Calculated properties

Crystal	Space group	Case	Functional	Remark	Result
CaZn2	P6/mmm	-	r2SCAN	-	optical dielectric constant (real part, 633 nm) -14; ε″(633 nm) 6.5
Ag2MgSiTe4	I-42m	iron at the silicon position (Fe_Si)	the study of a defect (r2SCAN+rVV10, along one configuration coordinate)	-	FWHM of the defect emission band at 300 K 0.13 eV
Ti4MnGa3	Pmm2	-	r2SCAN	-	per-atom electron population of the occupied Ti(3d) states 2.9; occupied Ti 3d band centre relative to EF -1.47 eV; per-atom electron population of the occupied Mn(3d) states 5.7; occupied Mn 3d band centre relative to EF -2.68 eV; per-atom electron population of the occupied Ga(4s) states 1.1; occupied Ga 4s band centre relative to EF -6.91 eV
BaSi4O9	P-6c2	nitrogen at the oxygen position (N_O), Wyckoff 6k, (x, y, z) = (0.4, 0.26, 0.25), lowest defect E_f over the allowed chemical potential range	r2SCAN with HSE06 band edges	-	formation energy (EF = Eg/2) 1.47 eV
NaTl2SbBr6	P2_1/c	-	r2SCAN+rVV10	-	per-atom electron population of the occupied Tl(6s) states 2.0; DOS-weighted average of E − E_VBM over occupied Tl 6s states -3.46 eV; per-atom electron population of the occupied Tl(6p) states 0.8; per-atom electron population of the occupied Sb(5s) states 2.0; DOS-weighted average of E − E_VBM over occupied Sb 5s states -7.43 eV; per-atom electron population of the occupied Sb(5p) states 2.1
InZr5S8	C2/m	-	r2SCAN	-	R at λ = 450 nm 27 %; R at λ = 550 nm 20 %; R at λ = 633 nm 21 %; R at λ = 650 nm 23 %
Cd2AsCl	I-42d	-	r2SCAN+D3(BJ)	doubtful	mh* (harmonic average over directions) 2.333 m0
Y4NiSn8	Pmm2	-	r2SCAN	-	zz component of the Ni electric-field-gradient tensor in its principal axis system -1.19 ×10²¹ V/m²; Ni quadrupolar asymmetry parameter ηQ 0.57; absolute value of eQV_zz/h at the nickel nucleus 4.65 MHz; highest zero-field quadrupole resonance frequency of the Ni nuclei 2.45 MHz